First-principles data

| Formula | Space group | Functional | Result |
|---|---|---|---|
| monoclinic Fr3YS3 | C2/m, No. 12 | r2SCAN+rVV10 | electrons per atom (filled shells, Y 4d) 1.9; electrons per atom (filled shells, S 3p) 5.1; band centre from the valence band top (filled shells, S 3p) -0.72 eV |
| orthorhombic MgGa4Al3 | Pmma, No. 51 | r²SCAN | electrons per atom (filled shells, Ga 4s) 1.2; band centre from the Fermi level (filled shells, Ga 4s) -5.71 eV; electrons per atom (filled shells, Ga 4p) 2.2; band centre from the Fermi level (filled shells, Ga 4p) -4.14 eV; electrons per atom (filled shells, Al 3p) 1.9; band centre from the Fermi level (filled shells, Al 3p) -4.72 eV |
| Ba2AgCuSe2F2 | P-4m2 | r²SCAN | electrons per atom (filled shells, Se 4p) 5.1; band centre from the valence band top (filled shells, Se 4p) -2.77 eV; electrons per atom (filled shells, F 2p) 5.7; band centre from the valence band top (filled shells, F 2p) -5.35 eV |
| GdNi12B6 | Cmc21 | r²SCAN | electrons per atom (filled shells, Gd 5d) 2.0; band centre from the Fermi level (filled shells, Gd 5d) -3.09 eV; electrons per atom (filled shells, Gd 4f) 7.1; band centre from the Fermi level (filled shells, Gd 4f) -5.45 eV; electrons per atom (filled shells, Ni 3d) 8.8; band centre from the Fermi level (filled shells, Ni 3d) -2.43 eV |
| monoclinic CuPdSe | C2/m, No. 12 | r²SCAN | electrons per atom (filled shells, Cu 3d) 9.7; band centre from the Fermi level (filled shells, Cu 3d) -2.71 eV; electrons per atom (filled shells, Pd 4d) 9.3; band centre from the Fermi level (filled shells, Pd 4d) -2.71 eV; electrons per atom (filled shells, Se 4p) 4.4; band centre from the Fermi level (filled shells, Se 4p) -4.23 eV |
| tetragonal MoPt12Ga3 | P4/mmm, No. 123 | r²SCAN | electrons per atom (filled shells, Ga 4p) 2.1; band centre from the Fermi level (filled shells, Ga 4p) -5.04 eV |
| tetragonal La6CoNiSn2 | I4/mmm, No. 139 | r²SCAN | electrons per atom (filled shells, La 5d) 2.2; band centre from the Fermi level (filled shells, La 5d) -1.94 eV; electrons per atom (filled shells, La 4f) 0.2; band centre from the Fermi level (filled shells, La 4f) -1.64 eV; electrons per atom (filled shells, Co 3d) 7.9; band centre from the Fermi level (filled shells, Co 3d) -2.51 eV |
| rhombohedral Li3PdGa3O8 | R-3m, No. 166 | r²SCAN | electrons per atom (filled shells, O 2p) 5.0; band centre from the valence band top (filled shells, O 2p) -2.51 eV |
| Mg6AgIn2 | P-62m | r²SCAN | electrons per atom (filled shells, Ag 4d) 9.9; band centre from the Fermi level (filled shells, Ag 4d) -5.60 eV; electrons per atom (filled shells, In 5s) 1.6; band centre from the Fermi level (filled shells, In 5s) -5.67 eV; electrons per atom (filled shells, In 5p) 3.4; band centre from the Fermi level (filled shells, In 5p) -2.61 eV |
| tetragonal NpPd2Si2 | I4/mmm, No. 139 | r²SCAN | electrons per atom (filled shells, Np 6d) 2.4; band centre from the Fermi level (filled shells, Np 6d) -2.93 eV; electrons per atom (filled shells, Np 5f) 4.1; band centre from the Fermi level (filled shells, Np 5f) -0.81 eV; electrons per atom (filled shells, Pd 4d) 9.2; band centre from the Fermi level (filled shells, Pd 4d) -3.79 eV |
| orthorhombic Ba3AsBr2 | Immm, No. 71 | r2SCAN+rVV10 | electrons per atom (filled shells, Ba 5p) 5.9; band centre from the Fermi level (filled shells, Ba 5p) -14.83 eV; electrons per atom (filled shells, As 4s) 1.8; band centre from the Fermi level (filled shells, As 4s) -10.13 eV; electrons per atom (filled shells, As 4p) 5.0; band centre from the Fermi level (filled shells, As 4p) -2.23 eV |
| rhombohedral Sc4Pd2ZnGa | R-3m, No. 166 | r²SCAN | electrons per atom (filled shells, Ga 4s) 1.3; band centre from the Fermi level (filled shells, Ga 4s) -6.56 eV; electrons per atom (filled shells, Ga 4p) 2.8; band centre from the Fermi level (filled shells, Ga 4p) -2.32 eV |
| orthorhombic TiCuZn6 | Amm2, No. 38 | r²SCAN | electrons per atom (filled shells, Ti 3d) 3.5; band centre from the Fermi level (filled shells, Ti 3d) -1.47 eV; electrons per atom (filled shells, Cu 3d) 9.8; band centre from the Fermi level (filled shells, Cu 3d) -3.16 eV; electrons per atom (filled shells, Zn 3d) 10; band centre from the Fermi level (filled shells, Zn 3d) -7.72 eV |
| monoclinic Sr2AuSn | P21/m, No. 11 | r²SCAN | electrons per atom (filled shells, Au 5d) 9.8; band centre from the Fermi level (filled shells, Au 5d) -4.42 eV; electrons per atom (filled shells, Sn 5s) 1.7; band centre from the Fermi level (filled shells, Sn 5s) -7.02 eV; electrons per atom (filled shells, Sn 5p) 4.0; band centre from the Fermi level (filled shells, Sn 5p) -1.49 eV |
| triclinic MgNi2AsO6 | P1, No. 1 | r2SCAN+U | electrons per atom (filled shells, O 2p) 5.1; band centre from the valence band top (filled shells, O 2p) -3.44 eV |
| La3PdGa3 | C2/m | r²SCAN | electrons per atom (filled shells, Ga 4s) 1.1; band centre from the Fermi level (filled shells, Ga 4s) -6.03 eV; electrons per atom (filled shells, Ga 4p) 2.2; band centre from the Fermi level (filled shells, Ga 4p) -1.60 eV |